Computed values

SCAN gives MgCu2-type LuAl2 a cell volume of 453.2 Å³ and a number of formula units Z of 8.